Formula  Symmetry  Functional  Frohlich mass (hole) [m_e]  Frohlich mass (electron) [m_e]
Sc₂TeSe₂  Immm  DFT-r2SCAN  0.29  0.55
α-diarsenic triselenide  -  DFT-r2SCAN  1.1  0.86
cadmium(II) telluride (CdTe)  -  DFT-r2SCAN  0.54  0.093